First-principles data

crystal  space group  functional  remark  result
SrY2ThTe6  C2/m  r2SCAN+rVV10  -  total spin moment 0.00 μB per formula unit
Pb₂Zr₆O  No. 128  r2SCAN meta-GGA  -  magnetic moment 0.00 μB per formula unit
WMoO6  P-1  r2SCAN+U  -  total magnetic moment per formula unit 0.00 μB
CsHI₂Cl₂  No. 8  vdW-DF-cx  -  total spin moment 0.00 μB per formula unit
Ta₈Ti₇LaC₁₆  No. 2  r2SCAN meta-GGA  -  net moment 0.00 μB/formula unit
Cu₂MgLa₂  No. 127  r2SCAN meta-GGA  -  net magnetic moment 0.00 μB per formula unit
Bi₂Pt₂Y₇  No. 44  r2SCAN meta-GGA  -  net moment 0.00 μB/formula unit
α-Fe2O3  R-3c  vdW-DF-cx  in its own antiferromagnetic order  magnetic moment 0.00 μB/formula unit
MnCo  No. 221  DFT (PBEsol)  -  magnetic moment 4.00 μB/formula unit
GaMn₄Ti₅  No. 123  r2SCAN meta-GGA  -  net moment m per formula unit 2.31 μ_B
Ti₃BN  No. 63  DFT (PBEsol)  -  net magnetic moment 0.00 μB per formula unit
FeMn₂S₃  No. 139  r2SCAN meta-GGA  -  net magnetic moment 0.00 μB/formula unit
Fe₈Co₃ZnO₁₆  No. 115  r2SCAN+U  -  total magnetic moment per formula unit 31.00 μB
FeBaSb₂O₆  No. 146  r2SCAN meta-GGA  another spin order may be lower  net moment per formula unit 4.0 μB
ZnFe₂Mn  No. 123  optB86b-vdW  -  magnetic moment 0.71 μB per formula unit
Mg2NiRh5B2  P4/mbm  r2SCAN meta-GGA  -  total magnetic moment per formula unit 1.49 μB
FeCs₃Br₅  No. 140  r2SCAN+U+rVV10  -  magnetic moment per formula unit 4.00 μB
NiEuLiF₆  No. 163  r2SCAN+U  -  magnetic moment 0.00 μB/formula unit
Zr5Si3B  P63/mcm  r2SCAN meta-GGA  -  total magnetic moment 0.00 μB per formula unit
NiTlCs₂O₄  No. 36  r2SCAN+U  -  magnetic moment per formula unit 0.00 μB
Bi₁₀Ca₂O₁₇  No. 1  r2SCAN+rVV10  -  net moment per formula unit 0.00 μB
VNbMo₂Se₈  No. 25  DFT-LDA  -  magnetic moment 0.00 μB per formula unit
HfNi4As4  I4/mmm  r2SCAN+rVV10  the magnetic order is undecided  net moment 0.00 μB/formula unit
FeGeAsO  No. 26  r2SCAN meta-GGA  -  magnetic moment 0.00 μB per formula unit
CrNb₄B₆  No. 65  MS0  another spin order may be lower  net moment per formula unit 2.04 μB
ZrNH  No. 62  r2SCAN meta-GGA  -  total spin moment 0.00 μB per formula unit
NaSnF3  R3c  rev-vdW-DF2  -  total magnetic moment per formula unit 0.00 μB
AlLiK₂F₆  No. 164  r2SCAN meta-GGA  -  magnetic moment 0.00 μB/formula unit
Ca6Pt3Sn  P63mc  DFT (PBE)  -  magnetic moment per formula unit 0.00 μB
NaCl-type GaN  -  HSE06 hybrid DFT  -  net magnetic moment 0.00 μB per formula unit
Co₂SiO₄  No. 62  r2SCAN+U  -  total spin moment 0.00 μB per formula unit
HfSiSe  No. 129  r2SCAN meta-GGA  -  magnetic moment 0.00 μB per formula unit